At the r2SCAN with HSE06 band edges level, Sr3SbBO3 [P6_3/mmc] (remark: only lower bounds) shows a p-type Fermi-level pinning energy relative to the valence band maximum of -0.40 eV and an EC − EF at the n-type dopability limit of 0.13 eV.
At the r2SCAN with HSE06 band edges level, lithium niobate-type magnesium titanate shows a p-type Fermi-level pinning energy relative to the valence band maximum of 2.26 eV and an EC − EF at the n-type dopability limit of 0.56 eV.
At the r2SCAN+rVV10 with HSE06 band edges level, Cu2CdSiTe2Se2 [Fmm2] shows a p-type Fermi-level pinning energy relative to the valence band maximum of -0.10 eV and an EC − EF at the n-type dopability limit of 0.63 eV.
At the r2SCAN+rVV10 with HSE06 band edges level, Zr3Sn2Se8 (zirconium tin selenide) [C2/m] shows a p-type Fermi-level pinning energy relative to the valence band maximum of 0.32 eV and an EC − EF at the n-type dopability limit of 0.02 eV.
At the r2SCAN with HSE06 band edges level, Al3O3N [R-3m] shows a p-type Fermi-level pinning energy relative to the valence band maximum of 2.88 eV and an EC − EF at the n-type dopability limit of 1.32 eV.
According to r2SCAN with HSE06 band edges, AuGaS2 (gold gallium sulfide) [Cc] has a p-type Fermi-level pinning energy relative to the valence band maximum of -0.61 eV and an EC − EF at the n-type dopability limit of 1.20 eV.
At the r2SCAN with HSE06 band edges level, Si2ON2 [Cmc21] shows a p-type Fermi-level pinning energy relative to the valence band maximum of 1.36 eV and an EC − EF at the n-type dopability limit of 1.34 eV.
According to r2SCAN with HSE06 band edges, andalusite (Al2SiO5) (remark: only lower bounds) has a p-type Fermi-level pinning energy relative to the valence band maximum of 1.55 eV and an EC − EF at the n-type dopability limit of 1.60 eV.